Computed values

At the r²SCAN+U level, SrNi2V2O8 [R-3] shows an entropy of lattice vibrations at 50 K of 21 J/(mol K), an entropy of lattice vibrations at 100 K of 72 J/(mol K), an entropy of lattice vibrations at 200 K of 178 J/(mol K), an entropy of lattice vibrations at 298 K of 265 J/(mol K), an entropy of lattice vibrations at 600 K of 456 J/(mol K) and an entropy of lattice vibrations at 1000 K of 612 J/(mol K).